Calculated properties

formula  space group  system  functional  mean electron effective mass [electron masses]
ZnPb3SeTe3  Cm  -  GGA-PBEsol  0.17
PuLa2N4  Pbam  -  r²SCAN  2.40
Zn5CdS6  R3  -  SOGGA  0.16
MgSrBaP2  Cmc21  -  r2SCAN+rVV10  0.54
ordered Ba0.25Ca0.75S  P63/mmc  -  r2SCAN+rVV10  0.57
WNb3Ba2O12  R-3m  -  r2SCAN+U  0.83
Bi2Ba2O7  C2/m  -  GGA-PBEsol  0.55
rubidium iron molybdate (RbFeMo2O8)  P-3m1  -  r2SCAN+U  3.30
ammonium carbamodithioate (NH4CH2NS2)  Cc  -  r2SCAN+rVV10  2.00
Pu2NaRb3O9  P-3m1  -  r²SCAN  4.20
PbH3Br  Cmc21  at 2.5 GPa  r²SCAN  0.31
SnAgYS3  Pnma  -  r²SCAN  1.20
Mn2HgK3Cl9  P-3m1  -  r2SCAN+U+rVV10  0.39
Cs3Cr2SnCl9  C2  -  r2SCAN+U+rVV10  0.77
VLuF6  C2/m  -  r2SCAN+U  8.00
LaSe2F  Cm  -  r²SCAN  0.41
K2Cu2SeS  Amm2  -  r2SCAN+rVV10  0.38
Cu3Er3Sb4  I-43d  -  r²SCAN  0.27
VAg2Cl5  Imm2  -  r2SCAN+U+rVV10  15.00
SrPbBi4O8  Cm  on the lattice of BaSrBi4O8  rev-vdW-DF2  0.47
Y4N2S2Se  C2/m  -  r²SCAN  1.14
Hf3Cd2MgN6  P31m  -  HSE  0.30
LiTbO2  Pnma  -  r²SCAN  1.10
Cu2InAlTe4  I-42m  -  optPBE-vdW  0.05